Computed values

formula, space group, system, theory, remark, result
zinc oxide ZnO, -, oxygen divacancy, r2SCAN meta-GGA, -, metastable (3+/2+) defect level above the top of the valence band -0.51 eV; metastable (2+/+) defect level above the top of the valence band 1.10 eV; metastable (+/0) defect level above the top of the valence band 0.58 eV
HfZr2Ni2AuZn3, Amm2, -, r2SCAN meta-GGA, -, real part of the dielectric constant at a wavelength of 633 nm 8.1; imaginary part of the dielectric function at 633 nm 35
monoclinic TiGe₂O₆, C2/c, "titanium interstitial, in the growth that favours it most", r2SCAN with HSE06 band edges, further charges may be stable, ΔHf (EF = E_VBM + Eg/2) -0.29 eV
MnGe2Br6, C2/m, -, r2SCAN+U+rVV10, -, hole density-of-states effective mass 2.3 m_0; valence-band effective DOS at 300 K 9e+19 per cm³; energy separation to the next valence band of the same spin 0.04 eV
trigonal Ca₁₀(PO₄)₆S, P3̄, -, r2SCAN meta-GGA, -, ΔE_hull 0.0 meV atom⁻¹; atomization energy per atom 5.86 eV atom⁻¹; ρ_calc 3.15 g/cm3
tetragonal intermetallic CaMg₁₄Hf, P4/mmm, -, r2SCAN meta-GGA, -, average QTAIM atomic volume of Ca 16.6 Å3; average QTAIM atomic volume of Mg 19.8 Å3; average QTAIM atomic volume of Hf 78.2 Å3
orthorhombic intermetallic NbCo₃, Fmmm, -, HSE06 hybrid DFT, -, D(E) averaged from about 0.4 eV below to about 0.4 eV above EF 0.401 states/eV per atom; spin polarization near the Fermi level -16.47 %; largest atomic spin magnetic moment 1.869 μB
monoclinic lanthanum bismuth ruthenium oxide LaBiRuO₅, C2/m, -, r2SCAN+rVV10, -, highest magnetic moment on any atom 0.78 μB; μ_0M_s 0.00 T; min(E_non-FM) − EFM -133 meV per magnetic atom